First-principles data

r2SCAN run on AgMg5S6 in C2/m, monoclinic finished: position of the reflectivity dip = 570 nm, reflectance at the dip minimum = 10 %
r2SCAN+rVV10 run on BaHfBi2 in R-3m, rhombohedral finished: position of the reflectivity dip = 540 nm, reflectance at the dip minimum = 36 %
r2SCAN run on LaRh2SnGe in P4/nmm finished: position of the reflectivity dip = 480 nm, reflectance at the dip minimum = 41 %
r2SCAN run on ScVRu2 in Fm-3m, cubic finished: position of the reflectivity dip = 520 nm, reflectance at the dip minimum = 56 %
r2SCAN run on Cu8Se3S3 in R-3m finished: position of the reflectivity dip = 630 nm, reflectance at the dip minimum = 6 %
r2SCAN run on ordered Hf0.5Zr0.5Zn in P4/mmm, tetragonal finished: position of the reflectivity dip = 390 nm, reflectance at the dip minimum = 47 %
r2SCAN run on Ba2HoReO6 in Fm-3m, cubic finished: position of the reflectivity dip = 690 nm, reflectance at the dip minimum = 2 %
r2SCAN run on Sr2Pt2Zn in Immm, orthorhombic finished: position of the reflectivity dip = 600 nm, reflectance at the dip minimum = 38 %
r2SCAN+rVV10 run on rock-salt lanthanum monotelluride in Fm-3m, cubic finished: position of the reflectivity dip = 480 nm, reflectance at the dip minimum = 10 %
r2SCAN run on Zr2ZnN in R-3m, rhombohedral finished: position of the reflectivity dip = 700 nm, reflectance at the dip minimum = 55 %
r2SCAN run on TaRhIrAl in I-4m2 finished: position of the reflectivity dip = 570 nm, reflectance at the dip minimum = 49 %
r2SCAN run on Mg2RhPd2Zn5 in P4/mbm, tetragonal finished: position of the reflectivity dip = 670 nm, reflectance at the dip minimum = 52 %
r2SCAN run on Ca4RuIn in C2/c, monoclinic finished: position of the reflectivity dip = 400 nm, reflectance at the dip minimum = 46 %
r2SCAN run on CoIrP in F-43m, cubic finished: position of the reflectivity dip = 460 nm, reflectance at the dip minimum = 41 %
r2SCAN run on Ru2CrAl in P4/mmm finished: position of the reflectivity dip = 460 nm, reflectance at the dip minimum = 56 %
r2SCAN run on Sc4SbTeSe2 in P2/m finished: position of the reflectivity dip = 520 nm, reflectance at the dip minimum = 28 %
r2SCAN+rVV10 run on K8SrTe6 in I-42m, tetragonal finished: position of the reflectivity dip = 600 nm, reflectance at the dip minimum = 9 %
r2SCAN run on Ca3Rh4Si4 in I-43m, cubic finished: position of the reflectivity dip = 610 nm, reflectance at the dip minimum = 40 %
r2SCAN run on Zr4In2CO in P-3m1 finished: position of the reflectivity dip = 610 nm, reflectance at the dip minimum = 50 %
r2SCAN run on La3Pd4Zn4 in C2/m, monoclinic finished: position of the reflectivity dip = 390 nm, reflectance at the dip minimum = 43 %
r2SCAN run on ordered Ba0.5Sr0.5Au2 in Immm, orthorhombic finished: position of the reflectivity dip = 420 nm, reflectance at the dip minimum = 29 %
r2SCAN run on Ru3RhAl4 in P4/mmm finished: position of the reflectivity dip = 530 nm, reflectance at the dip minimum = 34 %
r2SCAN run on Au4SnSb3 in Pm-3m, cubic finished: position of the reflectivity dip = 690 nm, reflectance at the dip minimum = 78 %
r2SCAN run on ordered SrCu2Sn1.5Ge0.5 in P-4m2, tetragonal finished: position of the reflectivity dip = 490 nm, reflectance at the dip minimum = 30 %
r2SCAN run on Sc2Pd3In in P-3m1 finished: position of the reflectivity dip = 450 nm, reflectance at the dip minimum = 30 %